First-principles data

We ran DFT-HSE06 on the point defect Zr(Sm) in rhombohedral SmOF (remark: 4f levels left out) and found that its E(0/+) - E_VBM is 5.36 eV, its donor ionization energy (0/+) is 0.88 eV, its acceptor ionization energy (-/0) is 5.49 eV and its E_CBM - E(-/0) is 0.75 eV.
We ran r²SCAN+rVV10 with HSE06 band edges on interstitial H in Ba2GeAs2 (P21/c) and found that its E(0/+) - E_VBM is 0.38 eV, its donor ionization energy (0/+) is 0.54 eV, its acceptor ionization energy (-/0) is 0.55 eV and its E_CBM - E(-/0) is 0.36 eV.
When the point defect Seᵢ in ZnBe₂Se₃ (Cc, #9) is calculated with r²SCAN with HSE06 band edges (remark: further charges may be stable), the E(+/2+) - E_VBM is 0.39 eV, the E_CBM - E(+/2+) is 3.14 eV, the E(0/+) - E_VBM is 0.48 eV, the donor ionization energy (0/+) is 3.06 eV, the E(2-/0) - E_VBM is 2.73 eV and the E_CBM - E(2-/0) is 0.81 eV.
We ran DFT-HSE06 on the point defect Alᵢ in ordered In₀.₅Al₀.₅P (P4̄m2, #115) and found that its E(2+/3+) - E_VBM is 1.04 eV, its E_CBM - E(2+/3+) is 1.23 eV, its E(+/2+) - E_VBM is 1.42 eV, its E_CBM - E(+/2+) is 0.85 eV, its E(-/+) - E_VBM is 2.06 eV and its E_CBM - E(-/+) is 0.21 eV.
We ran r²SCAN+rVV10 with HSE06 band edges on the point defect Cl(O) in S₂I₂O₁₁ (P2₁/c, #14) (site 4e at 0.08 0.67 0.68) and found that its E(0/+) - E_VBM is 2.97 eV, its donor ionization energy (0/+) is 1.36 eV, its acceptor ionization energy (-/0) is 3.29 eV and its E_CBM - E(-/0) is 1.05 eV.
When the point defect V(H) in C₆H₇NO₂S (Pc, #7) (site 2a at 0.93 0.14 0.53) is calculated with r²SCAN+rVV10 with HSE06 band edges, the E(0/+) - E_VBM is 0.09 eV, the donor ionization energy (0/+) is 4.83 eV, the acceptor ionization energy (-/0) is 3.59 eV and the E_CBM - E(-/0) is 1.33 eV.
When the point defect Ta(In) in bixbyite In₂O₃ (site 24d at 0.28 0 0.25) is calculated with DFT-HSE06 (remark: further charges may be stable), the E(+/2+) - E_VBM is 2.50 eV, the E_CBM - E(+/2+) is 0.10 eV, the E(0/+) - E_VBM is 2.57 eV and the donor ionization energy (0/+) is 0.03 eV.
When the point defect Ga(Se) in monoclinic Ga₂Se₃ (site 4a at 0.13 0.41 0.36) is calculated with r²SCAN with HSE06 band edges (remark: further charges may be stable), the E(+/3+) - E_VBM is 0.15 eV, the E_CBM - E(+/3+) is 1.96 eV, the E(0/+) - E_VBM is 1.26 eV, the donor ionization energy (0/+) is 0.85 eV, the acceptor ionization energy (-/0) is 1.47 eV and the E_CBM - E(-/0) is 0.64 eV.
We ran r²SCAN with HSE06 band edges on the point defect Ca(Y) in zircon-type YPO₄ (remark: further charges may be stable) and found that its acceptor ionization energy (-/0) is 1.20 eV and its E_CBM - E(-/0) is 6.62 eV.
When the point defect Se(Cl) in bismoclite (BiOCl) is calculated with DFT-HSE06 (remark: further charges may be stable), the E(+/3+) - E_VBM is 0.79 eV, the E_CBM - E(+/3+) is 2.79 eV, the E(-/+) - E_VBM is 1.43 eV and the E_CBM - E(-/+) is 2.15 eV.
When the point defect N(O) in ordered Hf₀.₂₅Ti₀.₇₅O₂ (P1̄, #2) (site 2i at 0.04 0.04 0.38) is calculated with DFT-HSE06 (remark: further charges may be stable), the E(-/3+) - E_VBM is 1.78 eV and the E_CBM - E(-/3+) is 2.28 eV.
We ran PBE0 on the N(O)–S(O) pair in monoclinic HfO₂ (P2₁/c, #14) (remark: N_O–S_O(+7) has rearranged away from the named sites; N_O–S_O(+7) may not be converged; N_O–S_O(+5) may not be converged; a level of N_O–S_O may be missing) and found that its E(5+/7+) - E_VBM is 1.39 eV.
When Li on Ca's site in CaSnO3 (Pnma) is calculated with DD-RSH-CAM, the acceptor ionization energy (-/0) is 2.09 eV and the E_CBM - E(-/0) is 3.41 eV.
We ran r²SCAN with HSE06 band edges on the point defect Cl(O) in Na₅Pr₄Si₄O₁₆F (I4̄, #82) (site 8g at 0.11 0.38 0.03) (remark: 4f levels left out) and found that its E(-/+) - E_VBM is 5.01 eV and its E_CBM - E(-/+) is 1.23 eV.
We ran DFT-HSE06 on O vacancy in Te4O9 (R-3) (site 18f at 0.02 0.17 0.26) and found that its E(0/2+) - E_VBM is 1.61 eV and its E_CBM - E(0/2+) is 1.96 eV.
When N on S's site in Rb2S2 (P-62m) (site 2e at 0 0 0.32) is calculated with r²SCAN+rVV10 with HSE06 band edges, the E(0/+) - E_VBM is 1.16 eV and the donor ionization energy (0/+) is 1.52 eV.
We ran DFT-r2SCAN on Br on O's site in amorphous Si2N2O (mean over sites) (remark: the same calculation in HSE06 failed its lab check in oxides; a learned potential made the glass) and found that its E(0/+) - E_VBM is 1.93 eV, its acceptor ionization energy (-/0) is 1.75 eV and its E(-/+) - E_VBM is 1.84 eV.
When the point defect V(Ge) in Ag₂BeGeS₄ (I4̄, #82) is calculated with r²SCAN with HSE06 band edges (remark: further charges may be stable), the E(4-/2-) - E_VBM is 2.41 eV and the E_CBM - E(4-/2-) is 0.25 eV.
We ran DFT-HSE06 on the point defect Sb(Te) in ZnMoTeO₆ (P2₁2₁2, #18) and found that its E(-/+) - E_VBM is 2.08 eV and its E_CBM - E(-/+) is 2.05 eV.
We ran DFT-r2SCAN on the point defect Naᵢ in amorphous Al₂₅Si₁₂.₅O₆₂.₅ (mean over sites) (remark: the same calculation in HSE06 failed its lab check; a learned potential made the glass) and found that its E(0/+) - E_VBM is 4.36 eV.
When the point defect Sn(Sb) in antimonselite (Sb₂Se₃) (site 4c at 0.36 0.25 0.96) is calculated with DD-RSH-CAM, the E(-/+) - E_VBM is 0.49 eV and the E_CBM - E(-/+) is 0.89 eV.
When the point defect La(Hg) in ordered Hg₀.₇₅Cd₀.₂₅S (I4̄2m, #121) (site 4d at 0 0.5 0.25) is calculated with DFT-HSE06, the E(0/+) - E_VBM is 0.82 eV and the donor ionization energy (0/+) is 0.00 eV.
We ran r²SCAN+rVV10 with HSE06 band edges on Sn vacancy in Mg4SnSe6 (Cc) (remark: further charges may be stable) and found that its E(0/2+) - E_VBM is 0.79 eV, its E_CBM - E(0/2+) is 1.89 eV, its E(2-/0) - E_VBM is 1.86 eV and its E_CBM - E(2-/0) is 0.82 eV.
We ran r²SCAN with HSE06 band edges on the point defect Hf(Nd) in Nd(SO₄)(OH) (P2₁/c, #14) (remark: 4f levels left out) and found that its E(-/+) - E_VBM is 5.21 eV and its E_CBM - E(-/+) is 2.18 eV.